Computed values

At the r2SCAN with HSE06's shift level, amorphous Sb₀.₆Se₀.₄ (remark: a learned potential made the glass) shows an index of refraction at 1550 nm of 4.870.

At the r2SCAN with HSE06's shift level, amorphous Ge₃₄Se₃₃Te₃₃ (remark: a learned potential made the glass) shows an index of refraction at 1550 nm of 3.365.

According to r2SCAN with HSE06's shift, amorphous Ge41As21Se38 (remark: a learned potential made the glass) has an index of refraction at 1550 nm of 3.597.

According to r2SCAN with HSE06's shift, amorphous Se₀.₄As₀.₃Si₀.₃ (remark: a learned potential made the glass) has an index of refraction at 1550 nm of 2.557.

At the r2SCAN with HSE06's shift level, amorphous As₇Ge₁₂S₈₁ (remark: a learned potential made the glass) shows an index of refraction at 1550 nm of 2.126.

According to r2SCAN with HSE06's shift, amorphous As₂₉Se₃₈Te₃₃ (remark: a learned potential made the glass) has an index of refraction at 1550 nm of 3.490.